{"formula": "monoclinic HfTe2O6", "sg": "P21/c", "xc": "r²SCAN+rVV10", "lattice thermal conductivity in its best direction at 300 K by the Boltzmann equation in r2SCAN [W/(m K)]": 1.99}
{"formula": "tetragonal SnGaCuTe4", "sg": "I-4", "case": "temperature: 300", "xc": "r2SCAN", "lattice thermal conductivity in its best direction at 300 K by the Boltzmann equation in r2SCAN [W/(m K)]": 4.06, "mean lattice thermal conductivity with one isotope of each element at 300 K by the Boltzmann equation in r2SCAN [W/(m K)]": 4.01, "share of the heat-carrying phonons' scattering that is by four-phonon collisions at 300 K by the Boltzmann equation in r2SCAN [%]": 9.8, "free path beyond which half of the heat is carried at 300 K by the Boltzmann equation in r2SCAN [nm]": 75.1, "lattice thermal conductivity along a at 300 K by the Boltzmann equation in r2SCAN [W/(m K)]": 3.86, "lattice thermal conductivity along b at 300 K by the Boltzmann equation in r2SCAN [W/(m K)]": 3.86}
{"formula": "tetragonal GaZnLiGeP2S2", "sg": "P-421m", "xc": "r2SCAN", "lattice thermal conductivity in its best direction at 300 K by the Boltzmann equation in r2SCAN [W/(m K)]": 18.23}
{"formula": "tetragonal SnBeAg2Te4", "sg": "I-4", "case": "temperature: 300", "xc": "r2SCAN", "lattice thermal conductivity in its best direction at 300 K by the Boltzmann equation in r2SCAN [W/(m K)]": 1.80, "mean lattice thermal conductivity with one isotope of each element at 300 K by the Boltzmann equation in r2SCAN [W/(m K)]": 1.77, "share of the heat-carrying phonons' scattering that is by four-phonon collisions at 300 K by the Boltzmann equation in r2SCAN [%]": 21.1, "free path beyond which half of the heat is carried at 300 K by the Boltzmann equation in r2SCAN [nm]": 87.9, "lattice thermal conductivity along a at 300 K by the Boltzmann equation in r2SCAN [W/(m K)]": 1.80, "lattice thermal conductivity along b at 300 K by the Boltzmann equation in r2SCAN [W/(m K)]": 1.80}
{"formula": "arsenopyrite-type OsAsS", "xc": "r²SCAN+rVV10", "lattice thermal conductivity in its best direction at 300 K by the Boltzmann equation in r2SCAN [W/(m K)]": 35.66}
{"formula": "monoclinic Zn2TeO5", "sg": "C2/c", "xc": "r2SCAN", "lattice thermal conductivity in its best direction at 300 K by the Boltzmann equation in r2SCAN [W/(m K)]": 4.12}
{"formula": "hexagonal BeSe (beryllium selenide)", "sg": "P63mc", "xc": "r2SCAN", "lattice thermal conductivity in its best direction at 300 K by the Boltzmann equation in r2SCAN [W/(m K)]": 79.91, "rise in the lattice thermal conductivity in r2SCAN at 300 K with one isotope of each element [%]": 124.8}
{"formula": "orthorhombic BiSnRb", "sg": "C2221", "case": "temperature: 300", "xc": "r2SCAN", "lattice thermal conductivity in its best direction at 300 K by the Boltzmann equation in r2SCAN [W/(m K)]": 0.28, "mean lattice thermal conductivity with one isotope of each element at 300 K by the Boltzmann equation in r2SCAN [W/(m K)]": 0.27, "share of the heat-carrying phonons' scattering that is by four-phonon collisions at 300 K by the Boltzmann equation in r2SCAN [%]": 12.0, "free path beyond which half of the heat is carried at 300 K by the Boltzmann equation in r2SCAN [nm]": 16.2, "lattice thermal conductivity along a at 300 K by the Boltzmann equation in r2SCAN [W/(m K)]": 0.27, "lattice thermal conductivity along b at 300 K by the Boltzmann equation in r2SCAN [W/(m K)]": 0.28}